Simulation summary

HSE gives orthorhombic heptachromium tricarbide a magnetic moment of 3.99 μB/formula unit.
HSE03 predicts that RuFeCoGa (P-42m, No. 111) (remark: another spin order may be lower) has a magnetic moment of 5.09 μB/formula unit.
GGA-PBEsol predicts that CeGa (Pm-3m, No. 221) (remark: doubtful; another spin order may be lower) has a magnetic moment of 0.58 μB/formula unit.
r²SCAN predicts that Tl3(SeO3)(OH) (R3m, No. 160) has a magnetic moment of 0.00 μB/formula unit.
r²SCAN predicts that ThCoC (P42/mmc, No. 131) has a magnetic moment of 0.00 μB/formula unit.
r²SCAN+rVV10 predicts that PtGa2Te4 (P21/m, No. 11) has a magnetic moment of 0.00 μB/formula unit.
r²SCAN gives Sr2CuO4 (I4/mmm, No. 139) a magnetic moment of 0.00 μB/formula unit.
r²SCAN gives MgCd4O5 (P-6m2, No. 187) a magnetic moment of 0.00 μB/formula unit.
r²SCAN predicts that Cu3Ni3S8 (R-3m, No. 166) has a magnetic moment of 1.56 μB/formula unit.
HSEsol predicts that NiSbAs (Cc, No. 9) has a magnetic moment of 0.00 μB/formula unit.
HSE predicts that MgMnSTe (P4/mmm) (remark: not the ground state) has a magnetic moment of 4.96 μB/formula unit.
r²SCAN+U gives MnFeRhSb2(PO4)6 (R3, No. 146) a magnetic moment of 0.00 μB/formula unit.
r²SCAN gives SrTe2O7 (P212121, No. 19) a magnetic moment of 0.00 μB/formula unit.
r²SCAN predicts that CrCoNi2 (Pmmn) has a magnetic moment of 0.00 μB/formula unit.
r²SCAN gives Zr7Co3 (P63mc, No. 186) a magnetic moment of 0.00 μB/formula unit.
r²SCAN predicts that Ge2MoO6 (Pbcn, No. 60) (remark: the magnetic order is undecided) has a magnetic moment of 0.00 μB/formula unit.